DFT results

| Compound | Symmetry | Theory | Result |
|---|---|---|---|
| monoclinic Ti2W2CoPt3Si8 | C2/m, No. 12 | PET-OMat-S (machine-learned potential) | unit cell volume 465.7 Å³; number of atoms in the cell 32 |
| KSc2AsS2 | P-3m1 | r2SCAN | unit-cell volume 134.0 Å³; number of formula units Z 1 |
| rhombohedral PbSiGe2 | R3m, No. 160 | PBEsol | unit cell volume (hexagonal axes, 12 atoms) 312.6 Å³; volume per atom 26.05 Å³ |
| tetragonal HfTiMnIr | P4mm, No. 99 | MS-PBEl | unit-cell volume 60.05 Å³; number of formula units Z 1 |
| monoclinic Mn5Co3B8 | Cm, No. 8 | PET-OMat-S (machine-learned potential) | cell volume 260.5 Å³; number of formula units Z 2 |
| hexagonal ZrMoN2 | P-6m2, No. 187 | PET-MAD-S 1.6 (machine-learned potential) | cell volume (Z = 1) 44.43 Å³ |
| monoclinic Ca3MgIn16 | Pm, No. 6 | PBEsol | conventional cell volume (Z = 1) 521.0 Å³; volume per atom 26.05 Å³ |
| trigonal NbW3S7Se | P3m1, No. 156 | GFN1-xTB (tight binding) | unit-cell volume 205.5 Å³; number of formula units Z 1 |
| rhombohedral Sn6Si3Ge | R3m, No. 160 | PET-OMAD-S (machine-learned potential) | volume of the unit cell (hexagonal axes) 860.5 Å³; number of atoms in the cell 30 |
| PtAg5 | P-62m | BEEF-vdW | unit cell volume 108.1 Å³; number of atoms in the cell 6; volume per atom 18.01 Å³ |
| orthorhombic Ta5MnRu6 | Immm, No. 71 | r2SCAN | unit cell volume 370.8 Å³; number of atoms in the cell 24 |
| rhombohedral NaLuS2 | R-3m, No. 166 | r2SCAN+rVV10 | unit-cell volume (hexagonal axes, Z = 3) 255.1 Å³ |
| tetragonal Ga3Al2Sb5 | I-4m2, No. 119 | PBEsol+D3(BJ)+SOC | cell volume (20 atoms) 557.6 Å³ |
| orthorhombic TiNbCu4Al2 | Pmm2, No. 25 | SevenNet-l3i5 (machine-learned potential) | unit cell volume 113.7 Å³; number of formula units Z 1; volume per atom 14.21 Å³ |
| rhombohedral CsNa2P | R3m, No. 160 | HSE06 | cell volume (hexagonal axes, 12 atoms) 418.7 Å³ |
| cubic Fr2LuInI6 | Fm-3m, No. 225 | r2SCAN+D4 | volume of the conventional unit cell (40 atoms) 1952 Å³ |
| orthorhombic Ba2Sr2SSe3 | Pmmm, No. 47 | r2SCAN | volume of the unit cell 264.7 Å³; number of atoms in the cell 8 |
| rhombohedral RbK4CuSb2 | R-3m, No. 166 | r2SCAN | unit-cell volume (hexagonal axes) 874.0 Å³; number of atoms in the cell 24 |
| cubic Sc12Ni6Al | Im-3, No. 204 | r2SCAN | volume of the unit cell 724.7 Å³; number of atoms in the cell 38; volume per atom 19.07 Å³ |
| YbRh3B2 | P6/mmm | r2SCAN | volume of the unit cell (Z = 1) 77.82 Å³; volume per atom 12.97 Å³ |
| trigonal Nb6CN2 | P312, No. 149 | PET-MAD-S 1.6 (machine-learned potential) | unit cell volume (Z = 1) 123.4 Å³; volume per atom 13.71 Å³ |
| hexagonal Hf5Ga3H | P63/mcm, No. 193 | r2SCAN | cell volume V (18 atoms) 309.8 Å³; volume per atom 17.21 Å³ |
| trigonal Pt3SSe5 | P3m1, No. 156 | PBE+D3(BJ) | volume of the conventional unit cell 173.9 Å³; number of formula units Z 1; volume per atom 19.32 Å³ |
| trigonal InGa5N6 | P3m1, No. 156 | GFN1-xTB (tight binding) | unit cell volume 162.9 Å³; number of formula units Z 1; volume per atom 13.58 Å³ |
| Ga7As5Sb2 | I-4m2 | r2SCAN | cell volume (28 atoms) 683.8 Å³; volume per atom 24.42 Å³ |
| wurtzite MgTe | - | PET-MAD-S 1.6+D3(BJ) (machine-learned potential) | unit cell volume (4 atoms) 132.7 Å³ |
| orthorhombic Y4AlSe2 | Cmcm, No. 63 | r2SCAN | unit cell volume (28 atoms) 740.2 Å³ |
| trigonal Hf7W6O30 | P3, No. 143 | HSE06 | unit cell volume (43 atoms) 592.0 Å³ |
| PbHgI4 | Cm | r2SCAN+rVV10 | cell volume 497.6 Å³; number of atoms in the cell 12 |
| cubic CaBr2 | Fm-3m, No. 225 | PBE | unit cell volume (12 atoms) 362.4 Å³ |
| tetragonal Ti4CoAu | P4/mmm, No. 123 | r2SCAN | cell volume (6 atoms) 94.13 Å³ |
| B1 TlCl | - | PET-OMat-S (machine-learned potential) | volume of the conventional unit cell 277.6 Å³; number of atoms in the cell 8; volume per atom 34.70 Å³ |